Compound & Symmetry & Case & Theory & Remark & Result \\
\hline
LiLaSn2 & Cmcm & - & r2SCAN & - & interband ε2 (3 eV) 16; interband ε2 (5 eV) 7.8 \\
La3Rh8Pd & R-3m & - & r2SCAN & - & bulk modulus 151 GPa \\
FeCo$_{15}$Ni$_4$ & P4/mmm & P = 2.5 GPa & PBEsol & - & volume 10.3 Å³/atom \\
ZnP$_4$ & P4$_1$2$_1$2 & interstitial hydrogen atom, in the growth regime where the defect forms most readily & r2SCAN with HSE06 band edges & - & formation energy with Fermi level at valence band top (charge +1) 0.51 eV; formation energy with Fermi level at valence band top (charge -1) 2.70 eV \\
ScNbAs & Pnma & - & r2SCAN & - & states at the Fermi level 0.41 per eV per atom \\
K$_3$LiPb$_3$O$_8$ & R$\bar{3}$m & - & r2SCAN & - & electrons per atom (filled shells, K 3p) 6.0; band centre from the valence band top (filled shells, K 3p) -12.16 eV; electrons per atom (filled shells, Pb 6s) 1.0; band centre from the valence band top (filled shells, Pb 6s) -6.54 eV; electrons per atom (filled shells, Pb 6p) 0.9; band centre from the valence band top (filled shells, Pb 6p) -2.84 eV \\
YMg$_3$Co$_8$ & R3m & - & r2SCAN & - & plasma frequency 4.05 eV; rms Fermi velocity 3.33 ×10⁵ m/s; resistivity times mean free path 12.8 ×10⁻¹⁶ Ω m²; lowest plasma frequency 3.41 eV; highest plasma frequency 4.34 eV; resistivity times mean free path along best axis 11.2 ×10⁻¹⁶ Ω m² \\
LaNiIrO$_6$ & P312 & - & r2SCAN+U & - & largest spin moment within a sphere 1.04 μB \\
Co$_2$Ni & I4/mmm & - & r2SCAN & - & bulk modulus 213 GPa \\
Sr$_3$TeS$_2$ & Immm & tellurium self-interstitial & DD-RSH-CAM & - & transition level above valence band (+2/+1) 0.23 eV; transition level below conduction band (+2/+1) 3.04 eV \\
KAu3Sn3 & Pmmn & - & r2SCAN & - & field gradient Vzz (K) -0.26 ×10²¹ V/m²; field gradient's asymmetry (K) 0.29; quadrupole coupling size (K) 0.373 MHz; highest NQR line (K) 0.189 MHz \\
Y$_3$CuGa$_3$Ge$_2$ & P$\bar{6}$2m & - & r2SCAN & metallic, and in good metals electrons carry most of the heat & bulk over shear modulus 1.86; longitudinal sound speed 4.75 km/s; transverse sound speed 2.66 km/s; mean sound speed 2.96 km/s; Debye temperature 327 K; minimum lattice thermal conductivity 0.77 W/(m K) \\
Sr2PtHfO6 & C2/m & electrons & r2SCAN+SOC & - & highest power factor over relaxation time (300 K) 25 ×10¹⁰ W/(m K² s); highest power factor over relaxation time (600 K) 57 ×10¹⁰ W/(m K² s); highest power factor over relaxation time (900 K) 88 ×10¹⁰ W/(m K² s) \\
LaAgBr4 & C2/m & - & r2SCAN+rVV10 shifted to the HSE06 gap & - & refractive index at long wavelengths 1.96; electronic permittivity 3.85; refractive index at 589 nm 2.02; birefringence at long wavelengths 0.074; birefringence at 589 nm 0.087; Abbe number 24 \\
CaCrO4 & I41/a & - & r2SCAN & - & nearest neighbours (Cr–O) 1.64 Å; nearest neighbours (Ca–O) 2.47 Å \\
InCr$_3$S$_5$ & C2/m & - & r2SCAN & - & Curie Weiss temperature 28 K \\